{"compound": "CeHf3O8", "space_group": "P1", "system": "Hf vacancy, site 1a: 0.48 0.51 0.95", "method": "r²SCAN with HSE06 band edges", "ZPL energy for electron capture by the -2 charge state [eV]": 1.91}